Compound & Space group & Functional & Result \\
\hline
cubic K3SbS4 & I-43m, No. 217 & r2SCAN meta-GGA & volume of the conventional unit cell (16 atoms) 465.1 Å³ \\
HgZn3Se2Te2 & Pm & AM05 & volume of the conventional unit cell 220.9 Å³; number of atoms in the cell 8; volume per atom 27.61 Å³ \\
trigonal SnSi5Ge6 & P3m1, No. 156 & DFT (PBEsol) & volume of the conventional unit cell 267.6 Å³; number of formula units Z 1 \\
orthorhombic Y4BiSb3 & Cmmm, No. 65 & PET-OMat-S (machine-learned potential) & volume of the conventional unit cell (16 atoms) 485.8 Å³; volume per atom 30.36 Å³ \\
Sc4IrNi2Zn & R-3m & DFT (PBEsol) & volume of the conventional unit cell (hexagonal axes) 389.6 Å³; number of formula units Z 3 \\
tetragonal FrRb2TaTe4 & I-42m, No. 121 & DFT (PBEsol) & volume of the conventional unit cell (Z = 2) 699.7 Å³ \\
monoclinic Sn2SiGe2 & Cm, No. 8 & r2SCAN meta-GGA & volume of the conventional unit cell 535.1 Å³; number of formula units Z 4; volume per atom 26.76 Å³ \\
cubic K2B12H12 & Fm-3, No. 202 & r2SCAN meta-GGA & volume of the conventional unit cell 1174 Å³; number of atoms in the cell 104 \\
Mg2C3 & C2/m & HISS & volume of the conventional unit cell (Z = 2) 107.4 Å³; volume per atom 10.74 Å³ \\
monoclinic B8P2As2BiSb3 & Pm, No. 6 & HSE06 hybrid DFT & volume of the conventional unit cell 247.1 Å³; number of formula units Z 1 \\
Rb2TlLuF6 & P21 & HSE06 hybrid DFT & volume of the conventional unit cell (Z = 2) 411.8 Å³ \\
zinc-blende CuCl & F-43m & r2SCAN0 & volume of the conventional unit cell (Z = 4) 157.6 Å³ \\